Within r2SCAN, monoclinic intermetallic VNi₂Ir₈ (No. 12) is found to have a distance to the convex hull of 48 meV atom⁻¹, a cohesive energy of the solid of 6.61 eV/atom, an electronic DOS g(EF) of 0.91 per eV per atom, a Sommerfeld parameter γ from the bare DOS at EF of 23.5 mJ/(mol K²), a ρ_calc of 19.1 g/cm3 and an energy of formation including the spin-orbit interaction of -0.166 eV/atom.

Within r²SCAN+rVV10, PaInBi2 (P4/mmm) is found to have a distance to the convex hull of 23 meV atom⁻¹, a cohesive energy of the solid of 3.88 eV/atom, an electronic DOS g(EF) of 0.50 per eV per atom, a Sommerfeld parameter γ from the bare DOS at EF of 4.76 mJ/(mol K²), a ρ_calc of 11.7 g/cm3 and an energy of formation including the spin-orbit interaction of -0.222 eV/atom.

orthorhombic gadolinium nickel germanide GdNiGe₃ (No. 65) was studied in r2SCAN, where its distance to the convex hull equals 0.0 meV atom⁻¹, its cohesive energy of the solid equals 4.66 eV/atom, its electronic DOS g(EF) equals 0.24 per eV per atom, its Sommerfeld parameter γ from the bare DOS at EF equals 2.80 mJ/(mol K²) and its ρ_calc equals 7.97 g/cm3.

Within PBEsol+DMFT, CoRu5Sn6 (C2/m) (-1.2% biaxial strain in the (001) plane) is found to have a Sommerfeld constant of 68.02 mJ/(mol K²).

cubic intermetallic Cu₃In (No. 221) was studied in r2SCAN, where its softest optical mode frequency at q = 0 (negative if unstable) equals 110.5 cm^-1, its linear CTE α_avg (300 K) equals 18.64 ×10⁻⁶ K⁻¹, its average Grüneisen parameter at 300 K equals 2.502, its Cp at 300 K equals 100.88 J/(mol K) and its entropy at 298.15 K equals 152.92 J/(mol K).

Within r2SCAN, hexagonal intermetallic MnZn₁₅ (No. 187) is found to have a distance to the convex hull of 7 meV atom⁻¹, a cohesive energy of the solid of 1.60 eV/atom, an electronic DOS g(EF) of 0.21 per eV per atom, a Sommerfeld parameter γ from the bare DOS at EF of 8.2 mJ/(mol K²) and a ρ_calc of 7.65 g/cm3.

Within r2SCAN, trigonal iridium germanide IrGe₄ (No. 152) is found to have an entropy of lattice vibrations at 50 K of 15.0 J/(mol K), an entropy of lattice vibrations at 100 K of 55.5 J/(mol K), an entropy of lattice vibrations at 200 K of 123.5 J/(mol K), an entropy of lattice vibrations at 298 K of 169.5 J/(mol K), an entropy of lattice vibrations at 600 K of 254.0 J/(mol K) and an entropy of lattice vibrations at 1000 K of 317.0 J/(mol K).

triclinic intermetallic In₇Ga₃ (No. 2) was studied in r2SCAN, where its cohesive energy of the solid equals 2.49 eV/atom, its electronic DOS g(EF) equals 0.36 per eV per atom, its Sommerfeld parameter γ from the bare DOS at EF equals 8.6 mJ/(mol K²) and its ρ_calc equals 6.83 g/cm3.